Formula & Space group & System & Theory & Remark & Result & observed \\
\hline
MnSn2 & I4/mcm & at 300 K & r²SCAN & metallic, and in good metals electrons carry most of the heat; the lattice part leaves out scattering by electrons, so may be too high & electronic contribution to the thermal conductivity (WF law, PBEsol, 300 K) 13 W m⁻¹ K⁻¹; κ$_{L}$ 2.4 W m⁻¹ K⁻¹; lattice thermal conductivity κ$_{pure}$ of isotopically pure material 2.4 W m⁻¹ K⁻¹; phonon thermal conductivity κ$_{ph}$ in grains of size 100 nm 1.7 W m⁻¹ K⁻¹; lattice contribution to the thermal diffusivity 1.3 mm²/s; constant-volume heat capacity 1.91 MJ/(m³ K); heat-capacity-weighted anharmonic phonon linewidth as a percentage of frequency 2.6 & - \\
SnBaO$_{3}$ & #167 & - & HSE & - & calculated bandgap 2.6 eV & SnBaO3 (perovskite, Pm-3m): band gap 3.1 eV \\
TaInSr$_{2}$O$_{6}$ & #87 & Ti substitutional on Ta, in the growth that favours it most & r2SCAN with HSE06 band edges & further charges may be stable; The perfect crystal gains by a distortion that a defect or a carrier set off in another calculation, so it is probably unstable at 0 K, and these numbers are for the undistorted form & formation energy with the Fermi level at midgap -0.29 eV & - \\
PuFeLiO$_{6}$ & #102 & - & r²SCAN & - & electron eff. mass (ab plane) 26 m_e; electron effective mass m$_{e}$* along the c direction 30 m_e & - \\